Computed values

Calculations on electrons in the conduction band of Sr2Cu2S3 (C2/m, No. 12) with r²SCAN + SOC (remark: The undoped crystal's own electrons and holes change the coefficient by 10 μV/K or more up to 10¹⁸ per cm³ at 900 K, and the second set's often at heavier doping and lower temperature too. Those values hang on the gap, and on giving electrons and holes the same relaxation time. r2SCAN usually makes a gap too narrow. HSE06 gives these bands a gap of 1.84 eV) yield a largest ratio of power factor to scattering time at 300 K of 7.0 ×10¹⁰ W/(m K² s), a largest ratio of power factor to scattering time at 600 K of 19 ×10¹⁰ W/(m K² s) and a largest ratio of power factor to scattering time at 900 K of 30 ×10¹⁰ W/(m K² s).
With HSE06 + SOC, we obtain for electrons in the conduction band of 1:2 ordered perovskite barium calcium niobate a largest ratio of power factor to scattering time at 300 K of 26 ×10¹⁰ W/(m K² s), a largest ratio of power factor to scattering time at 600 K of 60 ×10¹⁰ W/(m K² s) and a largest ratio of power factor to scattering time at 900 K of 84 ×10¹⁰ W/(m K² s).
Calculations on p-type carriers in In3AlSb4 (I-42m, No. 121) with r²SCAN + SOC (remark: The undoped crystal's own electrons and holes change the coefficient by 10 μV/K or more up to 10¹⁸ per cm³ at 600 K and up to 10¹⁹ at 900 K, and the second set's often at heavier doping and lower temperature too. Those values, of which some even have their sign reversed, hang on the gap, and on giving electrons and holes the same relaxation time. r2SCAN usually makes a gap too narrow. HSE06 gives these bands a gap of 0.64 eV) yield a peak τ-scaled power factor σS²/τ at 900 K under the constraint abs(S) ≥ 100 μV K⁻¹ of 29 ×10¹⁰ W/(m K² s).
Calculations on electrons in BaLaMgSbO6 (F-43m) with HSE06 + SOC yield a largest ratio of power factor to scattering time at 900 K of 42 ×10¹⁰ W/(m K² s).
With HSE06 + SOC, we obtain for p-type carriers in Ba4Nb2O9 (P-3m1, No. 164) a largest ratio of power factor to scattering time at 300 K of 18 ×10¹⁰ W/(m K² s), a largest ratio of power factor to scattering time at 600 K of 30 ×10¹⁰ W/(m K² s) and a largest ratio of power factor to scattering time at 900 K of 35 ×10¹⁰ W/(m K² s).
With HSE06 + SOC, we obtain for p-type carriers in Ge4Te3S (P2/c, No. 13) a peak τ-scaled power factor σS²/τ at 300 K under the constraint abs(S) ≥ 100 μV K⁻¹ of 27 ×10¹⁰ W/(m K² s).
Calculations on electrons in LaCuS2 (P21/c) with r²SCAN + SOC yield a largest ratio of power factor to scattering time at 300 K of 7.9 ×10¹⁰ W/(m K² s), a largest ratio of power factor to scattering time at 600 K of 21 ×10¹⁰ W/(m K² s) and a largest ratio of power factor to scattering time at 900 K of 32 ×10¹⁰ W/(m K² s).
Calculations on electrons in AuIrSe2 (R-3m) with r²SCAN + SOC (remark: The undoped crystal's own electrons and holes change the coefficient by 10 μV/K or more up to 10¹⁹ per cm³ at 900 K, and the second set's often at heavier doping and lower temperature too. Those values hang on the gap, and on giving electrons and holes the same relaxation time. r2SCAN usually makes a gap too narrow. HSE06 gives these bands a gap of 1.40 eV) yield a largest ratio of power factor to scattering time at 300 K of 16 ×10¹⁰ W/(m K² s), a largest ratio of power factor to scattering time at 600 K of 44 ×10¹⁰ W/(m K² s) and a largest ratio of power factor to scattering time at 900 K of 84 ×10¹⁰ W/(m K² s).